Crystal	Space group	System	Theory	Remark	Result
Ti2PtCu	P4/mmm	-	DFT-r2SCAN	-	titanium 3d occupation number per atom 2.9; DOS-weighted average of E − EF over occupied Ti 3d states -1.92 eV; platinum 5d occupation number per atom 8.9; DOS-weighted average of E − EF over occupied Pt 5d states -4.21 eV; copper 3d occupation number per atom 9.6; DOS-weighted average of E − EF over occupied Cu 3d states -3.36 eV
Mg5La3	Cmmm, no. 65	-	DFT-r2SCAN	-	wavelength of the dip in reflectivity 460 nm; reflectivity at the dip 53 %
FeMgSi2O6	C2/c, no. 15	-	r2SCAN+U	-	distance to the convex hull 32 meV per atom; D_calc 3.47 g/cm³
Mo9Se11	P63/m	(10-10) surface, ending in Se over 2 Se	DFT-r2SCAN	-	work function Φ 5.45 eV
junction between InAsSb (6.25% Sb) and AlSb, pseudomorphic on InAs0.9375Sb0.0625(001)	-	-	HSE06 with spin–orbit coupling	-	conduction-band offset (AlSb minus InAs0.9375Sb0.0625) 1.395 eV; valence-band offset (InAs0.9375Sb0.0625 minus AlSb) -0.138 eV; calculated bandgap of InAs0.9375Sb0.0625 0.207 eV; calculated bandgap of AlSb 1.464 eV
Mg2BaP2	Fddd, no. 70	-	r2SCAN with spin–orbit coupling	-	valence-band spin splitting Δv 0.00 meV; linear spin-splitting coefficient for holes 0.00 eV Å; spin-splitting energy ΔE (CB) 0.00 meV; conduction band spin splitting parameter αc 0.00 eV Å
MgCd2ZnO4	Imma	Al on Mg's site, in the growth that favours it most	r2SCAN with HSE06 band edges	further charges may be stable	defect formation energy E^f for a mid-gap Fermi level -0.46 eV
C2H18MgN2O12S2	P-1, no. 2	-	r2SCAN+rVV10	-	energy spacing of the two uppermost valence bands 0.02 eV